r2SCAN+rVV10 gives KLaW2O8 (space group C2/m, no. 12) a unit cell volume (Z = 4) of 680.6 Å³.
r²SCAN gives CaRhGa (space group Pnma, no. 62) a volume of the unit cell (Z = 4) of 231.0 Å³.
GGA-PBEsol gives Pb2ZrTiO6 (space group P4mm, no. 99) a cell volume (10 atoms) of 134.2 Å³.
GGA-PBE gives PrPt2B (space group P6222, no. 180) a cell volume V (Z = 3) of 211.4 Å³.
r²SCAN gives VPdGa2 (space group P4/mmm, no. 123) a unit cell volume (4 atoms) of 56.56 Å³ and a volume per atom of 14.14 Å³.
HSE predicts that Rb2SnBr2Cl4 (space group I4/mmm) has a unit cell volume of 584.3 Å³ and a number of atoms in the cell of 18.
r²SCAN gives Gd2Zn6Ge3 (space group P-62m) a cell volume (Z = 1) of 197.9 Å³.
GGA-PBEsol gives Ru4Ge3Sn (space group R3) a unit cell volume (hexagonal axes) of 355.5 Å³ and a number of atoms in the cell of 24.
AM05 predicts that CrNi3 (space group Pmmn, no. 59) (remark: not the ground state; doubtful) has a unit cell volume of 82.55 Å³ and a number of atoms in the cell of 8.
r2SCAN+U predicts that MnAs2O6 (space group P-31m, no. 162) has a unit-cell volume of 94.41 Å³ and a number of atoms in the cell of 9.
GGA-PBE predicts that Zn2SiS4 (space group I-42m) has a conventional cell volume (Z = 2) of 298.2 Å³ and a volume per atom of 21.30 Å³.
GGA-PBEsol predicts that SnHg3Se4 (space group I-42m) has a unit cell volume of 491.9 Å³ and a number of atoms in the cell of 16.
mBEEF gives HfTaSb2 (space group P21, no. 4) a cell volume V of 160.9 Å³ and a number of atoms in the cell of 8.
r2SCAN+rVV10 gives Ru4Au5 (space group I4/mmm, no. 139) a conventional cell volume (Z = 2) of 280.4 Å³ and a volume per atom of 15.58 Å³.
r2SCAN+rVV10 gives Bi4O5S (space group Ccc2, no. 37) a volume of the unit cell (Z = 16) of 2766 Å³.
GGA-PBEsol gives Mg6CuO7 (space group R-3m) a unit cell volume (hexagonal axes, 42 atoms) of 392.9 Å³ and a volume per atom of 9.354 Å³.